Ag3 In2 Y4 (space group C2/m) by r2SCAN meta-GGA → unit cell volume 438.7 Å³, number of formula units Z 2
Ca3 O12 Tb1 Ti4 (space group Pm) by r²SCAN+U → cell volume (Z = 1) 225.2 Å³
Ga1 Mg14 Zn1 (space group P-6m2) by r2SCAN meta-GGA → unit cell volume (16 atoms) 341.0 Å³, volume per atom 21.31 Å³
ordered Hf0.5Zr0.25Ti0.25O2 (space group Pmmm) by DFT (PBE) → unit cell volume 146.9 Å³, number of atoms in the cell 12, volume per atom 12.24 Å³